DFT results

At the an optimally tuned hybrid (PBE-based) level, Mg2HgZnSe4 in I-42m shows a tuned fraction of short-range exact exchange of 37.7 % and a spread of the Wannier function used for tuning of 2.39 Å².
According to an optimally tuned hybrid (PBE-based), Y(NO3)3 in P21/c has a tuned fraction of short-range exact exchange of 35.8 % and a spread of the Wannier function used for tuning of 1.68 Å².
At the an optimally tuned hybrid (PBE-based) level, ZnBe2Se3 in Cc shows a tuned fraction of short-range exact exchange of 36.4 % and a spread of the Wannier function used for tuning of 2.57 Å².
According to an optimally tuned hybrid (PBE-based), cubic BaSnO3 in Pm-3m has a tuned fraction of short-range exact exchange of 24.9 % and a spread of the Wannier function used for tuning of 1.00 Å².
According to an optimally tuned hybrid (PBE-based), Be2Ge2As3P in C2 has a tuned fraction of short-range exact exchange of 25.3 % and a spread of the Wannier function used for tuning of 3.09 Å².
According to an optimally tuned hybrid (PBE-based), Ga2AlSb3 in I-4m2 has a tuned fraction of short-range exact exchange of 25.8 % and a spread of the Wannier function used for tuning of 3.95 Å².
At the an optimally tuned hybrid (PBE-based) level, Ba2V2O7 in P-1 shows a tuned fraction of short-range exact exchange of 23.0 % and a spread of the Wannier function used for tuning of 1.07 Å².
At the an optimally tuned hybrid (PBE-based) level, Al2BiAs in I-42d shows a tuned fraction of short-range exact exchange of 29.9 % and a spread of the Wannier function used for tuning of 4.22 Å².